Simulation summary

| Crystal | Symmetry | Case | Method | Density of electronic states g(E) within roughly 0.4 eV on either side of the Fermi level [states/eV per atom] |
|---|---|---|---|---|
| ZrSi2 | #15 | indium substitutional on silicon (In_Si) (next to 4 Si and 4 Zr), 1 in 20 | DFT (PBEsol) | 0.227 |